First-principles data

Er4Mn3Ga8Ge8 in P4/mmm was studied in DFT-PBE, where its conventional cell volume (Z = 1) equals 409.2 Å³. Within DFT-r2SCAN, rhombohedral HfLa6O12 in R-3, no. 148 is found to have a unit-cell volume (hexagonal axes, 57 atoms) of 929.1 Å³. FeB-type SiZr was studied in DFT-r2SCAN, where its unit cell volume (Z = 4) equals 141.1 Å³. Ru4Zn2AlGe in P4/mmm was studied in r2SCAN+D3(BJ)-ATM, where its conventional cell volume equals 105.9 Å³, its number of formula units Z equals 1 and its volume per atom equals 13.24 Å³. Zn2HfSnO6 in R3 was studied in PBEsol0, where its cell volume (hexagonal axes) equals 335.9 Å³ and its number of formula units Z equals 3. tetragonal BaK2O7Ta2 in I4/mmm, no. 139 was studied in DFT-r2SCAN, where its volume of the unit cell (24 atoms) equals 353.5 Å³. Hf2MoIn in P4/mmm was studied in DFT-PBEsol, where its volume of the conventional unit cell (Z = 1) equals 77.79 Å³. Ta5W in P4/mmm was studied in PET-OMat-S (machine-learned potential), where its unit cell volume equals 107.1 Å³ and its number of atoms in the cell equals 6. Within DFT-HSE06, monoclinic AlMo4W in C2/m, no. 12 is found to have a cell volume V (Z = 2) of 184.1 Å³. monoclinic ordered SnMo0.5W0.5O5 in Pm, no. 6 was studied in PET-OMAD-S (machine-learned potential), where its cell volume V equals 222.0 Å³ and its number of atoms in the cell equals 14. Ti6CSb2 in P-62m was studied in r2SCAN+SOC, where its unit-cell volume equals 145.3 Å³ and its number of formula units Z equals 1. rhombohedral Al2Ga3N5 in R3m, no. 160 was studied in DFT-r2SCAN, where its cell volume V (hexagonal axes) equals 329.8 Å³ and its number of formula units Z equals 3.